* BaGaAsF (P4/nmm): DFT (r2SCAN) spectral reflectance R(λ) at 450 nm 38 %, spectral reflectance R(λ) at 550 nm 39 %, spectral reflectance R(λ) at 633 nm 34 %, spectral reflectance R(λ) at 650 nm 32 %
* Sr$_{2}$Ag$_{3}$AuZn$_{4}$ (P$\bar{4}$m2): DFT (r2SCAN) spectral reflectance R(λ) at 450 nm 74 %, spectral reflectance R(λ) at 550 nm 74 %, spectral reflectance R(λ) at 633 nm 76 %, spectral reflectance R(λ) at 650 nm 75 %
* ordered Hf$_{0.25}$Zr$_{0.75}$C (Pm$\bar{3}$m): DFT (r2SCAN) spectral reflectance R(λ) at 450 nm 39 %, spectral reflectance R(λ) at 550 nm 43 %, spectral reflectance R(λ) at 633 nm 46 %, spectral reflectance R(λ) at 650 nm 46 %
* Y$_{2}$SbS (R$\bar{3}$m): r2SCAN+rVV10 spectral reflectance R(λ) at 450 nm 34 %, spectral reflectance R(λ) at 550 nm 27 %, spectral reflectance R(λ) at 633 nm 29 %, spectral reflectance R(λ) at 650 nm 30 %
* Mg$_{6}$AgZn$_{2}$ (P$\bar{3}$m1): DFT (r2SCAN) spectral reflectance R(λ) at 450 nm 85 %, spectral reflectance R(λ) at 550 nm 87 %, spectral reflectance R(λ) at 633 nm 84 %, spectral reflectance R(λ) at 650 nm 84 %
* LaMgPd$_{4}$Sn$_{2}$ (R$\bar{3}$m): DFT (r2SCAN) spectral reflectance R(λ) at 450 nm 37 %, spectral reflectance R(λ) at 550 nm 42 %, spectral reflectance R(λ) at 633 nm 61 %, spectral reflectance R(λ) at 650 nm 65 %
* BaPt$_{2}$ZnGa (I$\bar{4}$m2): DFT (r2SCAN) spectral reflectance R(λ) at 450 nm 46 %, spectral reflectance R(λ) at 550 nm 49 %, spectral reflectance R(λ) at 633 nm 56 %, spectral reflectance R(λ) at 650 nm 58 %
* La$_{8}$ZnIn$_{2}$ (C2/m): DFT (r2SCAN) spectral reflectance R(λ) at 450 nm 65 %, spectral reflectance R(λ) at 550 nm 63 %, spectral reflectance R(λ) at 633 nm 64 %, spectral reflectance R(λ) at 650 nm 64 %
* LaNi2GaSi (P4/nmm): DFT (r2SCAN) spectral reflectance R(λ) at 450 nm 41 %, spectral reflectance R(λ) at 550 nm 51 %, spectral reflectance R(λ) at 633 nm 54 %, spectral reflectance R(λ) at 650 nm 55 %
* CaHfSb$_{2}$ (R$\bar{3}$m): r2SCAN+rVV10 spectral reflectance R(λ) at 450 nm 32 %, spectral reflectance R(λ) at 550 nm 32 %, spectral reflectance R(λ) at 633 nm 46 %, spectral reflectance R(λ) at 650 nm 49 %
* Mg5Rh2AgBi2 (P4/mbm): DFT (r2SCAN) spectral reflectance R(λ) at 450 nm 62 %, spectral reflectance R(λ) at 550 nm 66 %, spectral reflectance R(λ) at 633 nm 66 %, spectral reflectance R(λ) at 650 nm 67 %
* SrCaZn2Bi4 (I4mm): r2SCAN+rVV10 spectral reflectance R(λ) at 450 nm 58 %, spectral reflectance R(λ) at 550 nm 45 %, spectral reflectance R(λ) at 633 nm 39 %, spectral reflectance R(λ) at 650 nm 38 %
* Zn$_{2}$InGa$_{2}$ (I4/mmm): DFT (r2SCAN) spectral reflectance R(λ) at 450 nm 85 %, spectral reflectance R(λ) at 550 nm 85 %, spectral reflectance R(λ) at 633 nm 85 %, spectral reflectance R(λ) at 650 nm 84 %
* La$_{3}$Bi$_{2}$Sb (Immm): r2SCAN+rVV10 spectral reflectance R(λ) at 450 nm 39 %, spectral reflectance R(λ) at 550 nm 38 %, spectral reflectance R(λ) at 633 nm 36 %, spectral reflectance R(λ) at 650 nm 36 %
* Ni4Zn3Sn (I4/mmm): DFT (r2SCAN) spectral reflectance R(λ) at 450 nm 35 %, spectral reflectance R(λ) at 550 nm 46 %, spectral reflectance R(λ) at 633 nm 57 %, spectral reflectance R(λ) at 650 nm 58 %
* Ag$_{4}$Au$_{3}$Zn (Immm): DFT (r2SCAN) spectral reflectance R(λ) at 450 nm 65 %, spectral reflectance R(λ) at 550 nm 88 %, spectral reflectance R(λ) at 633 nm 93 %, spectral reflectance R(λ) at 650 nm 93 %